formula & symmetry & system & method & remark & result \\
\hline
Hf$_3$Pt$_4$Sc & Pm & - & DFT-r2SCAN & - & interband ε$_2$ at 0.5 eV 61; interband ε$_2$ at 0.75 eV 40; interband ε$_2$ at 1 eV 29; interband ε$_2$ at 1.25 eV 20; interband ε$_2$ at 1.5 eV 17; interband ε$_2$ at 2 eV 17 \\
Al$_{0.9375}$Ga$_{0.0625}$As/AlP$_{0.75}$Sb$_{0.25}$ heterojunction, pseudomorphic on GaAs(110) & - & - & HSE06 + SOC & - & conduction band step from Al$_{0.9375}$Ga$_{0.0625}$As to AlP$_{0.75}$Sb$_{0.25}$ -0.243 eV; valence band step from AlP$_{0.75}$Sb$_{0.25}$ to Al$_{0.9375}$Ga$_{0.0625}$As -0.182 eV; calculated energy gap of Al$_{0.9375}$Ga$_{0.0625}$As 1.964 eV; calculated energy gap of AlP$_{0.75}$Sb$_{0.25}$ 1.540 eV \\
CrO$_6$TiZr & P4$_2$nm & - & r2SCAN+U & - & μ_0M_s 0.24 T \\
stannite Ag$_2$CdGeSe$_4$ & - & - & DFT-HSE06 & - & calculated direct band gap 0.88 eV; calculated density 5.58 g/cm³; E$_{hull}$ (compound itself excluded from the hull) -2 meV atom⁻¹ \\
CaF$_6$Te & Fm$\bar{3}$m & - & DFT-HSE06 & - & calculated direct band gap 5.75 eV \\
B20 RuSi & - & - & a thermal average over PBEsol's bands (fitted to HSE06's, with spin-orbit coupling) & - & HSE06 conductivity effective mass of electrons 2.092 mₑ \\
Cu$_4$PdPt$_4$ & I4/mmm & - & DFT-r2SCAN & - & average Bader volume per Pd atom 14.1 Å^3; average Bader volume per Pt atom 16.5 Å^3; average Bader volume per Cu atom 10.8 Å^3 \\
monolayer WS2 on Bi(0001) & - & - & r2SCAN+rVV10 with HSE06 band edges & this method failed a lab check: a barrier's change between two contacts, against spectra & E$_c$ − E$_F$ at the interface 0.352 eV; E$_F$ − E$_v$ at the interface 1.71 eV \\
Cu2HgSiTe3S & Cm & La on Hg's site, in the growth that favours it most & r2SCAN+rVV10 with HSE06 band edges & - & E$_{form}$ at the VBM (q = +1) 1.42 eV; E$_{form}$ at the VBM (q = 0) 2.19 eV \\
Nd₃Si₂S₈I & C2/c & - & DFT-r2SCAN & - & electron effective mass m$_e$* at 3° to [10$\bar{1}$] 1.6 mₑ; effective electron mass in the b direction 1.7 mₑ; electron effective mass m$_e$* at 18° to [101] 1.9 mₑ \\
Au$_2$Pd$_2$Sn & Imma & - & DFT-r2SCAN & - & average Bader volume per Pd atom 15.8 Å^3; average Bader volume per Au atom 19.7 Å^3; average Bader volume per Sn atom 17.0 Å^3 \\
FeCuSbAsO6 & R3 & - & DFT-PBEsol & - & net magnetization 0.30 μB per atom \\